Calculated properties

cesium beryllium fluoride (CsBe2F5) [C2, monoclinic]; r2SCAN meta-GGA; energy above hull: 0.0 meV/atom; cohesive energy: 5.03 eV/atom; density: 3.27 g/cm³
C6H7BrO4 [P21]; r2SCAN+rVV10; energy above hull: 237 meV/atom; cohesive energy: 4.67 eV/atom; density: 2.03 g/cm³
strontium plutonium oxide (Sr3PuO6) [R-3, rhombohedral]; r2SCAN+U; energy above hull: 0.0 meV/atom; density: 5.79 g/cm³
CaNiO3 [P63mc]; r2SCAN meta-GGA; energy above hull: 55 meV/atom; cohesive energy: 4.92 eV/atom; density: 4.34 g/cm³